Computed values

[r2SCAN meta-GGA] Zr3NiPd3As4 [#6]: per-atom electron population of the occupied Zr(4d) states = 3.0, barycentre of the filled part of the Zr 4d band referenced to the Fermi energy = -2.98 eV, per-atom electron population of the occupied Ni(3d) states = 8.9, barycentre of the filled part of the Ni 3d band referenced to the Fermi energy = -2.12 eV, per-atom electron population of the occupied Pd(4d) states = 9.2, barycentre of the filled part of the Pd 4d band referenced to the Fermi energy = -3.84 eV
[r2SCAN meta-GGA] LaCu2Al4Si [#25]: interband ε2 at 0.5 eV = 63, interband ε2 at 0.75 eV = 42, interband ε2 at 1 eV = 32, interband ε2 at 1.25 eV = 31, interband ε2 at 1.5 eV = 28, interband ε2 at 2 eV = 23
[HSE06 hybrid DFT] K6GeO4(SO4) [#4]: magnetization M = 0.00 μB per atom
[BEEF-vdW] HfTiSnPtSe8 [#10] (remark: doubtful: it relaxed to a cell whose proportions differ from the given one's by over 8%): E_f = -0.70 eV atom⁻¹
[r2SCAN meta-GGA] MnRuAl12 [#38]: average net Bader charge per Ru atom = -5.49 e, average net Bader charge per Al atom = 0.80 e
[r2SCAN meta-GGA] Co5Ir2 [#12]: logarithmic volume derivative of the magnetic moment = 0.48, bulk modulus of elasticity = 224 GPa
[r²SCAN+U] NaLi2VF6 [#146]: separation of the two highest valence bands in the VBM spin channel = 0.00 eV
[HSE06 hybrid DFT] beta-Si3N4 [P63/m], Mg on Si's site next to O on N's site (remark: the host may rearrange around O_N(0)): E_bind (positive = bound) for neutral pair from neutral constituents = 5.36 eV
[r2SCAN meta-GGA] a-SiO2/a-HfO2 (oxide layer: 75% Dy + 25% Ta) (remark: a learned potential made the glass): shift in threshold voltage = -0.302 V, added thickness = 2.72 Å, energy difference ΔE per cation relative to the parent oxide crystal = -0.086 eV
[r²SCAN+U] CuNiF5 [#2]: magnetization M = 0.00 μB per atom
[r²SCAN+rVV10 with HSE06 band edges] Zn2SnSe4 [I-4], Al on Sn's site (remark: further charges may be stable): number of unpaired spins in charge state 0 = 1, number of unpaired spins in charge state -1 = 0.00
[r2SCAN meta-GGA] LiCd2AlTe4 [I-4]: E_f = -0.71 eV atom⁻¹
[r²SCAN shifted to the HSE06 gap] NaFeNbS3 [#11]: calculated absorption threshold measured from the band-gap energy = 0.42 eV, threshold energy for direct absorption of 10 per micrometer = 1.31 eV, direct absorption coefficient at 589 nm = 23 per μm, limiting efficiency of a 0.5-micrometre-thick solar cell based on the direct absorption spectrum = 20.2 %
[r²SCAN+rVV10] Sr5Ag2N [#69]: electric field gradient Vzz at Ag = 7.69 ×10²¹ V/m², electric field gradient asymmetry η at the silver nucleus = 0.94, electric field gradient Vzz at N = -0.47 ×10²¹ V/m², electric field gradient asymmetry η at the nitrogen nucleus = 0.64, absolute value of the nuclear quadrupole coupling constant of nitrogen = 0.232 MHz, highest ν_NQR(N) = 0.211 MHz
[r2SCAN meta-GGA] TiNiIrPt [#47]: V/N = 13.7 Å^3/atom
[r2SCAN meta-GGA] SrCu6Sb2 [#123]: electric field gradient Vzz at Sr = 0.61 ×10²¹ V/m², electric field gradient asymmetry η at the strontium nucleus = 0.00, absolute value of the nuclear quadrupole coupling constant of strontium = 4.48 MHz, highest ν_NQR(Sr) = 0.747 MHz, electric field gradient Vzz at Sb = 15.9 ×10²¹ V/m², electric field gradient asymmetry η at the antimony nucleus = 0.00
[r2SCAN meta-GGA] Ca2IrSi2 [C2/m]: stiffness matrix element C11 = 95.6 GPa, stiffness matrix element C12 = 48.2 GPa, stiffness matrix element C13 = 34.5 GPa, stiffness matrix element C22 = 165 GPa, stiffness matrix element C23 = 40.9 GPa, stiffness matrix element C33 = 179 GPa
[PBEsol+D3(BJ)] In2Ga3P2Sb3 (010) [#8], 6.4 Å thick: surface IP = 4.89 eV
[r2SCAN meta-GGA] PtV4N3 [P63/mmc], no spin: calculated band gap = 0.00 eV
[r2SCAN meta-GGA] BaMg2N2 [#164]: shortest Mg–N bond length = 2.20 Å, shortest Ba–N bond length = 2.90 Å
[r2SCAN meta-GGA] TaW [Pm-3m]: density of electronic states at εF = 0.78 per eV per atom
[r2SCAN meta-GGA] Nb16Co15Ge16 [Pmm2]: density = 8.12 g/cc, decomposition energy (negative if stable) = 37 meV atom⁻¹, cohesive energy = 5.47 eV atom⁻¹, density of states at the Fermi level = 0.16 per eV per atom
[DFT (PBEsol)] Zn2SbFe3O8 [#166]: electronic DOS in a window of about ±0.4 eV centered on the Fermi energy = 0.450 states/eV per atom, spin polarization near EF = -82.04 %, arithmetic mean of the Voigt and Reuss shear moduli = 55.90 GPa, Hill-averaged Young's modulus = 150.4 GPa, elastic modulus C11 = 220.2 GPa, elastic modulus C12 = 125.4 GPa
[r²SCAN+U] SrCo(CO3)2 [#2] (remark: has imaginary modes; without LO-TO splitting): top zone-centre optical mode = 1421 cm^-1
[HSE06 with spin–orbit coupling] Sr2ZnAs2 [#36], positive charge carriers (holes): Seebeck coefficient S at T = 600 K and doping concentration 1e+18 cm⁻³ = 524 μV/K, Seebeck coefficient S at T = 600 K and doping concentration 1e+19 cm⁻³ = 330 μV/K, Seebeck coefficient S at T = 600 K and doping concentration 1e+20 cm⁻³ = 167 μV/K, Seebeck coefficient S at T = 600 K and doping concentration 1e+21 cm⁻³ = 64 μV/K
[r²SCAN with spin–orbit coupling] LaTaO3(TeO3) [#2]: valence-band spin splitting = 0.00 meV, valence-band linear Rashba/Dresselhaus spin-splitting coefficient = 0.00 eV Å, spin-splitting energy ΔE (CB) = 0.00 meV, conduction band spin splitting parameter αc = 0.00 eV Å
[r²SCAN+rVV10] C2H9N4O5P [#2]: B/G = 3.00, compressional wave velocity = 4.19 km s⁻¹, transverse elastic wave velocity vt = 2.01 km s⁻¹, average acoustic velocity = 2.27 km s⁻¹, Debye temperature = 322 K, κL,min = 1.0 W/m·K
[PET-OMAD-S (machine-learned potential)] CsCa4As3 [#123]: E_f = -0.92 eV atom⁻¹
[r2SCAN meta-GGA] K4NaCd3F12 [Im-3m]: magnetization = 0.036 T, spin polarization at EF = -99 %
[HSE06 with spin–orbit coupling] yavapaiite-type BaGe(PO4)2, mobile electrons: (S²σ/τ)_max at T = 300 K subject to abs(S) ≥ 100 μV/K = 3.3 ×10¹⁰ W/(m K² s), (S²σ/τ)_max at T = 600 K subject to abs(S) ≥ 100 μV/K = 18 ×10¹⁰ W/(m K² s)
[HSE06 with spin–orbit coupling] Si0.125Ge0.875/In0.5Al0.5P on ZnSe(110): band offset VBM(Si0.125Ge0.875) − VBM(In0.5Al0.5P) = 1.252 eV, calculated band gap of Si0.125Ge0.875 = 0.777 eV, calculated band gap of In0.5Al0.5P = 2.160 eV
[r²SCAN+U] Sr3Mn2PuO9 [C2/m]: separation of the two highest valence bands in the VBM spin channel = 0.08 eV